DFT results

* ZrSSe [P2_1/m], (100) biaxial strain, ε = +1.5%: HSE06+D3 mean atomic volume 25 Å^3/atom
* zircon-type YVO$_{4}$, Mn on the Y site: r²SCAN with HSE06 band edges (remark: further charges may be stable) emission linewidth at 300 K for electron capture by the 0 charge state 0.75 eV